Simulation summary

Task: estimate the DFT (r2SCAN) result for the (110) surface of CuAlTeSe [Cc, monoclinic] (terminated by Cu over Te, from the bulk band edges).
Answer: E_vac − E_VBM 4.95 eV

Q: What does hybrid DFT (HSE06) give for the (110) surface of Cd2SnGeP4 [I-4, tetragonal] (terminated by P over CdSn, from the bulk band edges)?
A: The E_vac − E_VBM is 5.51 eV.

Task: estimate the hybrid DFT (HSE06) result for the (10-12) surface of 6H-Ba3Cr2MoO9 (terminated by Ba (out of BaO2) over half a layer of Ba, 2 O (out of BaO2) and Cr, from the bulk band edges).
Answer: E_vac − E_VBM 4.28 eV

Q: What does hybrid DFT (HSE06) give for the (110) surface of ordered Sn0.25Ge0.5Si0.25 [I-42d, tetragonal] (terminated by Ge over SnSi, from the bulk band edges)?
A: The E_vac − E_VBM is 4.79 eV.

Task: estimate the hybrid DFT (HSE06) result for the (010) surface of BiMg2VO6 [Cmcm] (ending in half a plane of O over BiMg2, from the bulk band edges).
Answer: E_vac − E_VBM 5.81 eV

Task: estimate the DFT (r2SCAN) result for the (10-14) surface of La2MgRuO6 [R-3, rhombohedral] (terminated by 2 O over La2MgRuO2, from the bulk band edges).
Answer: E_vac − E_VBM 4.36 eV

Task: estimate the DFT-PBEsol result for the (010) surface of Pb3CdSSe3 [Cm] (8.4 Å film).
Answer: E_vac − E_VBM 4.78 eV

Q: What does DFT (r2SCAN) give for the (100) surface of arsenopyrite-type RhP2 [P21/c, monoclinic]?
A: The E_vac − E_VBM is 5.42 eV.

Task: estimate the hybrid DFT (HSE06) result for the (22-1) surface of ZrPN3 [C2/c, monoclinic] (terminated by 2 N over N, from the bulk band edges).
Answer: E_vac − E_VBM 6.98 eV

Q: What does r²SCAN+D3(BJ)-ATM give for the (10-11) surface of ilmenite-type ZnTiO3 [R-3, rhombohedral] (16.7 Å thick)?
A: The E_vac − E_VBM is 6.94 eV.

Q: What does DFT (r2SCAN) give for the (010) surface of CsH2PO3 [P21/c, monoclinic]?
A: The E_vac − E_VBM is 6.28 eV.

Task: estimate the hybrid DFT (HSE06) result for the (100) surface of TlNiO3 [Pnma, orthorhombic] (8.0 Å thick).
Answer: E_vac − E_VBM 6.72 eV

Q: What does hybrid DFT (HSE06) give for the (010) surface of SrLaAgSeS2 [Cmcm, orthorhombic] (terminated by Sr over 2 S, from the bulk band edges)?
A: The E_vac − E_VBM is 4.13 eV.

Task: estimate the DFT (r2SCAN) result for the (0001) surface of VFe4AlSi2 [R-3m, rhombohedral] (terminated by half a layer of Fe over Al, from the bulk band edges).
Answer: E_vac − E_VBM 4.46 eV

Task: estimate the hybrid DFT (HSE06) result for the (110) surface of Zn2MnTa2O8 [C2/c, monoclinic] (terminated by Zn (out of ZnO) over O, O (out of ZnO) and Mn, from the bulk band edges).
Answer: E_vac − E_VBM 6.24 eV

Task: estimate the DFT (r2SCAN) result for the (001) surface of Sr2PtHfO6 [P21/c, monoclinic] (terminated by Sr2O2 over 2 O, from the bulk band edges).
Answer: E_vac − E_VBM 3.28 eV

Task: estimate the hybrid DFT (HSE06) result for the (10-12) surface of BaZrV2O8 [P-3m1, trigonal] (terminated by O over O, from the bulk band edges).
Answer: E_vac − E_VBM 8.38 eV

Q: What does r²SCAN+U give for the (010) surface of La5Mo2O12 [P1, triclinic] (terminated by O (out of 4 O) over LaMo2O4, from the bulk band edges)?
A: The E_vac − E_VBM is 5.32 eV.

Q: What does DFT (r2SCAN) give for the (010) surface of CuSO4 [Pnma] (ending in half a plane of Cu over O, from the bulk band edges)?
A: The E_vac − E_VBM is 7.70 eV.

Q: What does r²SCAN+rVV10 give for the (010) surface of Ba2SiS4 [Pnma] (ending in half a plane of S over Ba2SiS2, from the bulk band edges)?
A: The E_vac − E_VBM is 5.90 eV.

Task: estimate the r²SCAN+rVV10 result for the (331) surface of vacancy-ordered double perovskite Cs2TeBr6 [Fm-3m] (ending in 2 Br (out of CsBr3) over CsBr (out of CsBr3) and Te, from the bulk band edges).
Answer: E_vac − E_VBM 6.38 eV

Q: What does DFT-PBEsol give for the (110) surface of ZnSnBi2 [I-42d, tetragonal] (4.6 Å thick)?
A: The E_vac − E_VBM is 4.47 eV.

Q: What does DFT (r2SCAN) give for the (101) surface of CaCoN [P42/mmc]?
A: The E_vac − E_VBM is 2.85 eV.

Q: What does hybrid DFT (HSE06) give for the (100) surface of LaY3S6 [P21/m, monoclinic] (terminated by S over Y and S, from the bulk band edges)?
A: The E_vac − E_VBM is 5.67 eV.

Task: estimate the DFT-PBEsol result for the (100) surface of YTaO4 [Pmn21] (8.9 Å film).
Answer: E_vac − E_VBM 5.19 eV

Q: What does hybrid DFT (HSE06) give for the (0001) surface of CaCrTeO6 [P-31c, trigonal] (terminated by half a layer of Ca over 3 O, from the bulk band edges)?
A: The E_vac − E_VBM is 5.95 eV.

Task: estimate the r²SCAN+rVV10 result for the (10-10) surface of Ba3TeS2 [P-3m1] (ending in Ba (out of BaS) over S (out of BaS) and BaTe, from the bulk band edges).
Answer: E_vac − E_VBM 2.48 eV

Q: What does DFT (r2SCAN) give for the (11-20) surface of Rb2HfF6 [P-3m1, trigonal] (6.1 Å thick)?
A: The E_vac − E_VBM is 8.43 eV.

Q: What does DFT (r2SCAN) give for the (100) surface of Cd2Si2AsP3 [C2, monoclinic] (terminated by half a layer of AsP over CdSi, from the bulk band edges)?
A: The E_vac − E_VBM is 5.67 eV.

Q: What does r²SCAN+U+rVV10 give for the (001) surface of CrOBr [Pmmn, orthorhombic] (terminated by Br over Cr, from the bulk band edges)?
A: The E_vac − E_VBM is 6.23 eV.

Q: What does r²SCAN+rVV10 give for the (100) surface of InN [P42/mnm]?
A: The E_vac − E_VBM is 5.29 eV.

Q: What does hybrid DFT (HSE06) give for the (01-12) surface of ScInO3 [R-3, rhombohedral] (terminated by 2 O over ScIn, from the bulk band edges)?
A: The E_vac − E_VBM is 6.89 eV.